DFT results

| formula | symmetry | theory | result |
|---|---|---|---|
| ZrSnS2Se2 | P2/m, monoclinic | PBE+D3(BJ) | volume of the conventional unit cell 142.7 Å³; number of formula units Z 1 |
| potassium bismuth fluoride K2BiF6 | P-3m1, trigonal | HSE06 hybrid DFT | unit cell volume (9 atoms) 155.0 Å³ |
| cesium titanium telluride CsTiTe2 | C2/c, monoclinic | DFT (PBEsol) | unit-cell volume 635.2 Å³; number of formula units Z 4 |
| Ag4Cu3 intermetallic | I4mm, tetragonal | DFT (PBEsol) | unit cell volume 201.6 Å³; number of atoms in the cell 14 |
| RuPSe | P2_1/c, monoclinic | r2SCAN meta-GGA | cell volume V 196.9 Å³; number of atoms in the cell 12 |
| half-Heusler ScPtSb | F-43m | DFT (PBEsol) | unit-cell volume 250.8 Å³; number of formula units Z 4; volume per atom 20.90 Å³ |
| cesium tantalum tin arsenide Cs3TaSnAs4 | C2/m, monoclinic | r2SCAN meta-GGA | unit cell volume (Z = 4) 1532 Å³; volume per atom 42.56 Å³ |
| Ho3PS2 | Immm, orthorhombic | r2SCAN meta-GGA | cell volume (12 atoms) 253.6 Å³; volume per atom 21.13 Å³ |
| PtGaTe3Cl | P-3m1, trigonal | r2SCAN+D4 | volume of the conventional unit cell (12 atoms) 344.6 Å³ |
| Be8HfTa3 intermetallic | Fmmm, orthorhombic | HSE06 hybrid DFT | conventional cell volume 561.7 Å³; number of formula units Z 4; volume per atom 11.70 Å³ |
| MgZn intermetallic | Pmma, orthorhombic | r2SCAN meta-GGA | unit cell volume 69.20 Å³; number of atoms in the cell 4 |
| tin germanide Sn3Ge | P-4m2, tetragonal | GFN1-xTB (tight binding) | conventional cell volume 124.2 Å³; number of formula units Z 1 |
| potassium silver antimonide K2AgSb | Cmcm, orthorhombic | DFT (PBEsol) | cell volume V 529.7 Å³; number of atoms in the cell 16 |
| calcium zinc titanium oxide CaZnTi2O6 | P4_2mc, tetragonal | r2SCAN meta-GGA | unit cell volume 420.4 Å³; number of atoms in the cell 40 |
| BaPbHf2O6 | Cm | r2SCAN meta-GGA | conventional cell volume (Z = 2) 316.9 Å³ |
| Ag2GeS2Te | Imm2 | r2SCAN meta-GGA | volume of the conventional unit cell (Z = 2) 303.3 Å³; volume per atom 25.28 Å³ |